DFT results

Cu2AgZn (Cmcm) / r²SCAN / unit cell volume: 214.7 Å³ / number of atoms in the cell: 16